SrSn₃Te₄ in No. 123 was studied in HSE06 with spin–orbit coupling, where its intrinsic a-axis thermopower at 300 K equals 166 uV/K, its intrinsic a-axis thermopower at 600 K equals 171 uV/K, its intrinsic a-axis thermopower at 900 K equals 139 uV/K, its thermopower S (undoped, c direction, 300 K) equals 38 uV/K, its thermopower S (undoped, c direction, 600 K) equals -113 uV/K and its thermopower S (undoped, c direction, 900 K) equals -163 uV/K.

MgHgSe₂ in No. 31 was studied in r2SCAN with spin–orbit coupling (remark: The undoped crystal's own electrons and holes change the coefficient by 10 μV/K or more up to 10¹⁸ per cm³ at 900 K, and the second set's often at heavier doping and lower temperature too. Those values hang on the gap, and on giving electrons and holes the same relaxation time. r2SCAN usually makes a gap too narrow. HSE06 gives these bands a gap of 1.31 eV), where its intrinsic Seebeck coefficient at 600 K equals -446 uV/K and its intrinsic Seebeck coefficient at 900 K equals -312 uV/K.

AgAuGa₂Te₄ in No. 82 was studied in HSE06 with spin–orbit coupling, where its intrinsic a-axis thermopower at 300 K equals -730 uV/K, its intrinsic a-axis thermopower at 600 K equals -350 uV/K, its intrinsic a-axis thermopower at 900 K equals -228 uV/K, its thermopower S (undoped, c direction, 300 K) equals -500 uV/K, its thermopower S (undoped, c direction, 600 K) equals -326 uV/K and its thermopower S (undoped, c direction, 900 K) equals -225 uV/K.

Within r2SCAN with spin–orbit coupling, Ti₂Pt₂GaSb in No. 122 (remark: The undoped crystal's own electrons and holes change the coefficient by 10 μV/K or more up to 10¹⁸ per cm³ at 600 K and up to 10¹⁹ at 900 K, and the second set's often at heavier doping and lower temperature too. Those values hang on the gap, and on giving electrons and holes the same relaxation time. HSE06 gives these bands a gap of 1.34 eV) is found to have an intrinsic a-axis thermopower at 600 K of -273 uV/K, an intrinsic a-axis thermopower at 900 K of -150 uV/K, a thermopower S (undoped, c direction, 600 K) of 145 uV/K and a thermopower S (undoped, c direction, 900 K) of 150 uV/K.

β-CsPbBr₃ was studied in r2SCAN with spin–orbit coupling, where its intrinsic Seebeck coefficient at 600 K equals -11 uV/K and its intrinsic Seebeck coefficient at 900 K equals -18 uV/K.

Within r2SCAN with spin–orbit coupling, CsCuO in No. 63 (remark: The undoped crystal's own electrons and holes change the coefficient by 10 μV/K or more up to 10¹⁸ per cm³ at 900 K, and the second set's often at heavier doping and lower temperature too. Those values hang on the gap, and on giving electrons and holes the same relaxation time. r2SCAN usually makes a gap too narrow. HSE06 gives these bands a gap of 2.20 eV) is found to have an intrinsic Seebeck coefficient at 600 K of -117 uV/K and an intrinsic Seebeck coefficient at 900 K of -86 uV/K.

Within HSE06 with spin–orbit coupling, chalcopyrite AgInSe2 in I-42d is found to have an intrinsic Seebeck coefficient at 600 K of -557 uV/K and an intrinsic Seebeck coefficient at 900 K of -378 uV/K.

Cd₂ZnTe₃ in No. 9 was studied in r2SCAN with spin–orbit coupling, where its intrinsic Seebeck coefficient along the direction of highest electrical conductivity at 600 K equals -638 uV/K, its intrinsic Seebeck coefficient along the direction of highest electrical conductivity at 900 K equals -413 uV/K, its Seebeck coefficient S of the undoped material at 600 K along the axis of second-highest conductivity equals -642 uV/K, its Seebeck coefficient S of the undoped material at 900 K along the axis of second-highest conductivity equals -416 uV/K, its thermoelectric power of the undoped crystal along its least conducting principal axis at 600 K equals -630 uV/K and its thermoelectric power of the undoped crystal along its least conducting principal axis at 900 K equals -408 uV/K.

Within r2SCAN with spin–orbit coupling, L12 TiPt₃ in No. 221 (remark: The undoped crystal's own electrons and holes change the coefficient by 10 μV/K or more up to 10²¹ per cm³ at 300 K, up to 10²¹ at 600 K and up to 10²¹ at 900 K, and the second set's often at heavier doping and lower temperature too. Those values, of which some even have their sign reversed, hang on the overlap, and on giving electrons and holes the same relaxation time. HSE06 gives these bands no gap) is found to have an intrinsic Seebeck coefficient at 300 K of -13 uV/K, an intrinsic Seebeck coefficient at 600 K of -22 uV/K and an intrinsic Seebeck coefficient at 900 K of -20 uV/K.

Within r2SCAN with spin–orbit coupling, AgCuAl₂O₄ in No. 187 (remark: The undoped crystal's own electrons and holes change the coefficient by 10 μV/K or more up to 10¹⁸ per cm³ at 900 K, and the second set's often at heavier doping and lower temperature too. Those values hang on the gap, and on giving electrons and holes the same relaxation time. r2SCAN usually makes a gap too narrow. HSE06 gives these bands a gap of 2.34 eV) is found to have an intrinsic Seebeck coefficient at 900 K of -242 uV/K.

Within r2SCAN with spin–orbit coupling, SrAgScSe₃ in No. 11 (remark: The undoped crystal's own electrons and holes change the coefficient by 10 μV/K or more up to 10¹⁸ per cm³ at 900 K, and the second set's often at heavier doping and lower temperature too. Those values hang on the gap, and on giving electrons and holes the same relaxation time. r2SCAN usually makes a gap too narrow. HSE06 gives these bands a gap of 1.40 eV) is found to have an intrinsic Seebeck coefficient at 600 K of -80 uV/K and an intrinsic Seebeck coefficient at 900 K of -88 uV/K.

CuIn₃P₂S₂ in No. 115 was studied in r2SCAN with spin–orbit coupling (remark: The undoped crystal's own electrons and holes change the coefficient by 10 μV/K or more up to 10¹⁸ per cm³ at 300 K, up to 10¹⁹ at 600 K and up to 10²⁰ at 900 K, and the second set's often at heavier doping and lower temperature too. Those values, of which some even have their sign reversed, hang on the gap, and on giving electrons and holes the same relaxation time. r2SCAN usually makes a gap too narrow. HSE06 gives these bands a gap of 1.02 eV), where its intrinsic a-axis thermopower at 300 K equals -375 uV/K, its intrinsic a-axis thermopower at 600 K equals -184 uV/K, its intrinsic a-axis thermopower at 900 K equals -132 uV/K, its thermopower S (undoped, c direction, 600 K) equals -217 uV/K and its thermopower S (undoped, c direction, 900 K) equals -169 uV/K.

Within HSE06 with spin–orbit coupling, Sb₂SeS₂ in No. 62 is found to have an intrinsic Seebeck coefficient at 600 K of 40 uV/K and an intrinsic Seebeck coefficient at 900 K of -47 uV/K.

Within r2SCAN with spin–orbit coupling, Ag₃Rh(PO₄)₂ in No. 12 is found to have an intrinsic Seebeck coefficient along the direction of highest electrical conductivity at 900 K of -502 uV/K, a Seebeck coefficient S of the undoped material at 900 K along the axis of second-highest conductivity of -453 uV/K and a thermoelectric power of the undoped crystal along its least conducting principal axis at 900 K of -481 uV/K.

Within r2SCAN with spin–orbit coupling, AgNb(PO₄)₂ in No. 12 (remark: The holes are so heavy that they may hop rather than move in bands, which the calculation assumes) is found to have an intrinsic Seebeck coefficient at 900 K of -852 uV/K.

AgNb3O8 in Ibam was studied in r2SCAN with spin–orbit coupling, where its intrinsic a-axis thermopower at 900 K equals -908 uV/K, its Sb (undoped, 900 K) equals -166 uV/K and its thermopower S (undoped, c direction, 900 K) equals -366 uV/K.

Within r2SCAN with spin–orbit coupling, InTeSe₃ in No. 11 (remark: The undoped crystal's own electrons and holes change the coefficient by 10 μV/K or more up to 10²¹ per cm³ at 300 K, up to 10²¹ at 600 K and up to 10²¹ at 900 K, and the second set's often at heavier doping and lower temperature too. Those values hang on the overlap, and on giving electrons and holes the same relaxation time. r2SCAN can close a real gap. HSE06 gives these bands no gap) is found to have a thermoelectric power of the undoped crystal along its least conducting principal axis at 300 K of 133 uV/K, a thermoelectric power of the undoped crystal along its least conducting principal axis at 600 K of 199 uV/K and a thermoelectric power of the undoped crystal along its least conducting principal axis at 900 K of 197 uV/K.

low-temperature monoclinic BaBiO3 in P21/c was studied in r2SCAN with spin–orbit coupling (remark: The undoped crystal's own electrons and holes change the coefficient by 10 μV/K or more up to 10¹⁸ per cm³ at 300 K, up to 10²⁰ at 600 K and up to 10²⁰ at 900 K, and the second set's often at heavier doping and lower temperature too. Those values, of which some even have their sign reversed, hang on the gap, and on giving electrons and holes the same relaxation time. r2SCAN usually makes a gap too narrow. HSE06 gives these bands a gap of 0.60 eV), where its intrinsic Seebeck coefficient at 300 K equals -108 uV/K, its intrinsic Seebeck coefficient at 600 K equals -60 uV/K and its intrinsic Seebeck coefficient at 900 K equals -55 uV/K.

BiTeCl in No. 186 was studied in r2SCAN with spin–orbit coupling (remark: The undoped crystal's own electrons and holes change the coefficient by 10 μV/K or more up to 10¹⁸ per cm³ at 600 K and up to 10¹⁹ at 900 K, and the second set's often at heavier doping and lower temperature too. Those values, of which some even have their sign reversed, hang on the gap, and on giving electrons and holes the same relaxation time. r2SCAN usually makes a gap too narrow. HSE06 gives these bands a gap of 0.78 eV), where its intrinsic Seebeck coefficient at 300 K equals -391 uV/K, its intrinsic Seebeck coefficient at 600 K equals -277 uV/K and its intrinsic Seebeck coefficient at 900 K equals -223 uV/K.

Sr₅Te₄S in No. 139 was studied in r2SCAN with spin–orbit coupling, where its intrinsic Seebeck coefficient at 900 K equals -384 uV/K.

LiBaP in P63/mmc was studied in r2SCAN with spin–orbit coupling, where its intrinsic Seebeck coefficient at 900 K equals -214 uV/K.

Sb₂TeS₂ in No. 166 was studied in r2SCAN with spin–orbit coupling (remark: The undoped crystal's own electrons and holes change the coefficient by 10 μV/K or more up to 10¹⁸ per cm³ at 600 K and up to 10¹⁹ at 900 K, and the second set's often at heavier doping and lower temperature too. Those values, of which some even have their sign reversed, hang on the gap, and on giving electrons and holes the same relaxation time. r2SCAN usually makes a gap too narrow. HSE06 gives these bands a gap of 1.08 eV), where its intrinsic a-axis thermopower at 600 K equals -370 uV/K, its intrinsic a-axis thermopower at 900 K equals -232 uV/K, its thermopower S (undoped, c direction, 600 K) equals 271 uV/K and its thermopower S (undoped, c direction, 900 K) equals 196 uV/K.

Within HSE06 with spin–orbit coupling, LaCuZnP2 in P3m1 is found to have an intrinsic a-axis thermopower at 300 K of 93 uV/K, an intrinsic a-axis thermopower at 600 K of 22 uV/K, an intrinsic a-axis thermopower at 900 K of 9 uV/K, a thermopower S (undoped, c direction, 300 K) of -406 uV/K, a thermopower S (undoped, c direction, 600 K) of -198 uV/K and a thermopower S (undoped, c direction, 900 K) of -107 uV/K.

Within r2SCAN with spin–orbit coupling, CaCu₂O₂ in No. 141 is found to have an intrinsic Seebeck coefficient at 900 K of -855 uV/K.